First-principles data

CaFe<sub>2</sub>As<sub>2</sub> [I4/mmm, #139] / HSE06 / theoretical minimum direct band gap: 0.57 eV
CaGeO3 wollastonite [P-1] / r2SCAN / theoretical minimum direct band gap: 4.41 eV
Mg2AsBr [I-42d] / HSE06 / theoretical minimum direct band gap: 2.42 eV / mass density: 2.94 g/cc / E<sub>compound</sub> − E<sub>competing</sub> phases: 168 meV atom⁻¹
Cd<sub>4</sub>BeS<sub>5</sub> [I-4, #82] / GW (G0W0@r2SCAN) / theoretical minimum direct band gap: 2.91 eV / quasiparticle weight at the valence band maximum: 0.77 / quasiparticle renormalization factor Z at the CBM: 0.81 / theoretical band gap in the presence of spin-orbit coupling: 2.90 eV / theoretical lowest direct energy gap with spin–orbit effects: 2.90 eV
FeTh<sub>2</sub>Se<sub>5</sub> [C2/c, #15] / HSE06 / theoretical minimum direct band gap: 2.06 eV / theoretical band gap in the presence of spin-orbit coupling: 1.88 eV
Ca<sub>2</sub>Ge<sub>3</sub>O<sub>8</sub> [C2/m, #12] / r2SCANh / theoretical minimum direct band gap: 5.22 eV / mass density: 4.72 g/cc / E<sub>compound</sub> − E<sub>competing</sub> phases: 20 meV atom⁻¹
C<sub>14</sub>H<sub>12</sub>ClCuN<sub>2</sub>O<sub>4</sub> [C2/c, #15] / HSE06 / theoretical minimum direct band gap: 2.29 eV / theoretical band gap in the presence of spin-orbit coupling: 2.26 eV
Pb<sub>2</sub>MnSnBr<sub>8</sub> [P2/m, #10] / HSE06 / theoretical minimum direct band gap: 3.14 eV / theoretical band gap in the presence of spin-orbit coupling: 2.63 eV
T′-Sm2CuO4 [I4/mmm] / r2SCAN+U (remark: 4f levels left out) / theoretical minimum direct band gap: 1.34 eV
Tl<sub>2</sub>CuBrCl<sub>3</sub> [Immm, #71] / HSE06 / theoretical minimum direct band gap: 0.72 eV
BaZnAsF [P4/nmm] / HSE06 / theoretical minimum direct band gap: 1.01 eV
IrPSe [Pmn2<sub>1</sub>, #31] / HSE06 / theoretical minimum direct band gap: 2.18 eV / theoretical band gap in the presence of spin-orbit coupling: 1.45 eV / theoretical lowest direct energy gap with spin–orbit effects: 2.03 eV
K2PrBr5 [Pnma] / HSE06 (remark: 4f levels left out) / theoretical minimum direct band gap: 5.13 eV
Ba6Si2O [P21/c] / HSE06 / theoretical minimum direct band gap: 0.33 eV
Ag2MgIn4Te4Se4 [P-42m] / r2SCAN+D4 / theoretical minimum direct band gap: 0.35 eV
sodalite-type Li<sub>4</sub>Be<sub>3</sub>(PO<sub>4</sub>)<sub>3</sub>Cl / r2SCAN / theoretical minimum direct band gap: 7.08 eV
BSeF [C2/m, #12] / HSE06 / theoretical minimum direct band gap: 3.07 eV / theoretical band gap in the presence of spin-orbit coupling: 2.81 eV
MgGaAlTe<sub>4</sub> [I-4, #82] / HSE06 / theoretical minimum direct band gap: 2.55 eV / theoretical band gap in the presence of spin-orbit coupling: 1.87 eV / theoretical lowest direct energy gap with spin–orbit effects: 2.25 eV
CuHgAlTe<sub>3</sub> [P222<sub>1</sub>, #17] / HSE06 / theoretical minimum direct band gap: 1.17 eV / mass density: 6.20 g/cc / E<sub>compound</sub> − E<sub>competing</sub> phases: 13 meV atom⁻¹
Bi2CeSe6Tl3 [C2/m, no. 12] / r2SCAN+rVV10 / theoretical minimum direct band gap: 0.35 eV / theoretical band gap in the presence of spin-orbit coupling: 0.00 eV
Sr<sub>6</sub>N<sub>3</sub>HCl<sub>2</sub> [P-3m1, #164] / HSE06 / theoretical minimum direct band gap: 2.89 eV / theoretical band gap in the presence of spin-orbit coupling: 2.88 eV
ScInS<sub>2</sub> [R-3m, #166] / HSE06 / theoretical minimum direct band gap: 2.18 eV / theoretical band gap in the presence of spin-orbit coupling: 0.82 eV
TaTe<sub>4</sub>I [P-1, #2] / HSE06 / theoretical minimum direct band gap: 0.69 eV / theoretical band gap in the presence of spin-orbit coupling: 0.56 eV
Rb<sub>6</sub>O(PO<sub>4</sub>)Cl [F-43m, #216] / HSE06 / theoretical minimum direct band gap: 3.08 eV / theoretical band gap in the presence of spin-orbit coupling: 3.00 eV
Ag<sub>3</sub>InBr<sub>2</sub>F<sub>6</sub> [C2/m, #12] / HSE06 / theoretical minimum direct band gap: 0.43 eV
rhombohedral YOCl / HSE06 / theoretical minimum direct band gap: 6.29 eV / theoretical band gap in the presence of spin-orbit coupling: 5.79 eV
Ag5SbSe4 [Cmc21] / HSE06 / theoretical minimum direct band gap: 0.86 eV / theoretical band gap in the presence of spin-orbit coupling: 0.85 eV / theoretical lowest direct energy gap with spin–orbit effects: 0.85 eV
MgHfN<sub>2</sub> [R-3m, #166] / HSE06 / theoretical minimum direct band gap: 3.46 eV
CsTaSiS<sub>5</sub> [P-1, #2] / HSE06 / theoretical minimum direct band gap: 1.65 eV / theoretical band gap in the presence of spin-orbit coupling: 1.64 eV / theoretical lowest direct energy gap with spin–orbit effects: 1.64 eV
KNaIn2Br8 [I-4m2] / HSE06 / theoretical minimum direct band gap: 4.01 eV / theoretical band gap in the presence of spin-orbit coupling: 3.89 eV / theoretical lowest direct energy gap with spin–orbit effects: 3.89 eV
Li<sub>5</sub>IrO<sub>6</sub> [C2/m, #12] / HSE06 / theoretical minimum direct band gap: 0.37 eV
Rb<sub>2</sub>LiU<sub>2</sub>S<sub>6</sub> [C2/m, #12] / r2SCAN+rVV10 / theoretical minimum direct band gap: 0.18 eV / theoretical band gap in the presence of spin-orbit coupling: 0.10 eV